Crystal & Space group & Theory & a [Å] & Lattice parameter c [Å] & Crystallographic density D$_{x}$ [g/cm^3] & Mean distance to the closest neighbouring atom [Å] \\
\hline
Cu$_{8}$Ge & I4/mmm, No. 139 & DFT (r2SCAN) & 7.615 & 3.684 & 9.033 & 2.520 \\